[DFT (PBEsol)] MgScZr2N (space group P4/mmm), on the lattice of MgScTi2N: resistivity times mean free path, ρλ (along c) = 10.87 10⁻¹⁶ Ω m²
[r2SCAN meta-GGA] TaPd2P2 (space group P-3m1): resistivity times mean free path, ρλ (along c) = 10.63 10⁻¹⁶ Ω m²
[r2SCAN meta-GGA] Sr5Ga (space group P4/mmm): resistivity times mean free path, ρλ (along c) = 33.07 10⁻¹⁶ Ω m²
[DFT (PBEsol)] W5Cu (space group P4/mmm): resistivity times mean free path, ρλ (along c) = 10.43 10⁻¹⁶ Ω m²
[r2SCAN meta-GGA] Y2HfP3 (space group P-3m1): resistivity times mean free path, ρλ (along c) = 41.12 10⁻¹⁶ Ω m²
[DFT (PBEsol)] LaScTe (space group P4/nmm): resistivity times mean free path, ρλ (along c) = 30.60 10⁻¹⁶ Ω m², Poisson's ratio (Hill average) = 0.298, longitudinal speed of sound in a polycrystal = 4.175 km/s, transverse speed of sound in a polycrystal = 2.240 km/s, elastic Debye temperature = 248.5 K
[r2SCAN meta-GGA] CaAlSi (space group I41md): resistivity times mean free path, ρλ (along c) = 22.95 10⁻¹⁶ Ω m²